Compound; Space group; System; Functional; Remark; Energy relative to the I-4m2 order [meV/atom]
strontium iron rhodium arsenide (SrFeRhAs2); #22; F222 site ordering; HISS; doubtful: it includes the strain energy of another functional's geometry; -27.54